Computed values

[HSE06 hybrid DFT] ordered Hf0.75Ti0.25O2 in C2/m, (001) biaxial strain, ε = -1.6%: calculated band gap = 4.3 eV
[GGA-PBEsol] VFeIrNi in Pmmm, +1% biaxial strain in the (001) plane, other dimensions held (remark: doubtful): calculated band gap = 0.0 eV
[HSE06 hybrid DFT] TaHf3CN3 in Pm-3m: calculated band gap = 0.0 eV
[OFR2] Mo5Ta in Cmmm, P = 15 GPa: calculated band gap = 0.0 eV
[r²SCAN+rVV10] TaNaN2 in Pna2_1: calculated band gap = 3.2 eV
[GGA-PBE] Ca4GdO(BO3)3 (GdCOB) in Cm: calculated band gap = 3.3 eV
[HSE06 hybrid DFT] Ni5Pt2Fe2, film with its surfaces parallel to the (100) planes, thickness t ≈ 12 Å (ordered-cell indices), Pd substitution at the outermost Ni sites: calculated band gap = 0.0 eV
[N12-SX] GaLiHf2 in Fm-3m: calculated band gap = 0.0 eV
[HSE06 hybrid DFT] Ti7S12 in P-1: calculated band gap = 0.0 eV
[HSE06 hybrid DFT] PbNaRbO3 in C2/c: calculated band gap = 2.7 eV
[r2SCAN meta-GGA] OsBa3LiO6 in R-3c: calculated band gap = 1.5 eV
[r2SCAN meta-GGA] GaCu2Sc2 in Immm: calculated band gap = 0.0 eV
[HSE06 hybrid DFT] KCsO8Br2 in R-3m: calculated band gap = 5.8 eV
[HSE06 hybrid DFT] CrV4Se4 in I4/m: calculated band gap = 0.8 eV
[r2SCAN meta-GGA] Mg2GeSiN4 in Pc: calculated band gap = 4.1 eV
[HSE06 hybrid DFT] Cs2PoO3 in P321: calculated band gap = 4.4 eV
[HSE06 hybrid DFT] In2AlPdRh2Zr3 in Amm2, (001) biaxial strain, ε = +1%: calculated band gap = 0.0 eV
[HSE06 hybrid DFT] Ca2H2(CN2) in P-3m1: calculated band gap = 4.0 eV
[HSE06 hybrid DFT] C22H10N8PtS8 in P-1: calculated band gap = 0.9 eV
[HSE06 hybrid DFT] KRbS in Pnma: calculated band gap = 3.4 eV
[HSE06 hybrid DFT] Bi4HgS7 in Cm: calculated band gap = 1.5 eV
[r²SCAN+U] Cr3Fe2Ag3Li4O16 in Cm: calculated band gap = 0.3 eV
[r²SCAN+U] Na2Ni2B12O21 in C2/c: calculated band gap = 4.1 eV
[r2SCAN meta-GGA] Y3CeNa4S8 in R-3m: calculated band gap = 0.7 eV